{"compound": "ScCoCuIn", "space_group": "F4̄3m, #216", "method": "r2SCAN meta-GGA", "magnetic moment [μB/atom]": 0.00}
{"compound": "MgAl₂SiP₄", "space_group": "P4̄2m, #111", "method": "r²SCAN+rVV10", "magnetic moment [μB/atom]": 0.00}